First-principles data

| Formula | Symmetry | Theory | Result |
|---|---|---|---|
| RbCdAs | P63/mmc, #194 | DFT-r2SCAN | volume of the conventional unit cell 193.8 Å³; number of formula units Z 2 |
| NaBiV2O6 | I4mm, #107 | DFT-r2SCAN | unit cell volume (Z = 2) 255.8 Å³ |
| Cr3Ge | Pm-3n | DFT-r2SCAN | unit cell volume (Z = 2) 102.2 Å³ |
| Lu2Ni2O7 | Imma, #74 | r2SCAN+U | unit cell volume 454.5 Å³; number of atoms in the cell 44 |
| TiAu6Ag | C2/m | DFT-r2SCAN | unit cell volume (16 atoms) 275.6 Å³ |
| Hf4CO | Cmmm, #65 | DFT-r2SCAN | unit cell volume 189.3 Å³; number of formula units Z 2 |
| InPb | R-3m, #166 | SCAN | cell volume V (hexagonal axes) 172.7 Å³; number of formula units Z 3 |
| Nb2RuIrO8 | Cmmm, #65 | SevenNet-0 (machine-learned potential) | unit cell volume 278.8 Å³; number of atoms in the cell 24 |
| CH8N4O4S | P-1 | r2SCAN+D3(BJ) | volume of the conventional unit cell 307.2 Å³; number of formula units Z 2 |
| InGa2As3 | Cc, #9 | r2SCAN+rVV10 | unit cell volume (Z = 4) 581.5 Å³ |
| TiVAl2 | P4/mmm, #123 | DFT-PBEsol | unit-cell volume 59.16 Å³; number of formula units Z 1 |
| W3Mn3Be2B | P-62m, #189 | DFT-r2SCAN | unit-cell volume 97.20 Å³; number of atoms in the cell 9; volume per atom 10.80 Å³ |
| BiNiSe | P213 | r2SCAN+rVV10 | cell volume 236.9 Å³; number of formula units Z 4; volume per atom 19.74 Å³ |
| HgBe2SeTe2 | Imm2 | DFT-PBEsol | unit cell volume (12 atoms) 288.4 Å³; volume per atom 24.03 Å³ |
| Bi2LaAlO6 | R3 | DFT-HSE06 | unit cell volume (hexagonal axes, Z = 3) 436.1 Å³ |
| K3Cl2Br | P-3m1 | PBEsol+D3 | unit cell volume 191.4 Å³; number of atoms in the cell 6 |